Simulation summary

We ran r2SCAN+rVV10 on In3BiSe6 (space group C2/m) and found that its volume of the conventional unit cell is 548.2 Å³ and its number of atoms in the cell is 20.

When BeSe (space group P63/mmc) is calculated with r2SCAN+rVV10, the unit cell volume is 58.99 Å³ and the number of atoms in the cell is 4.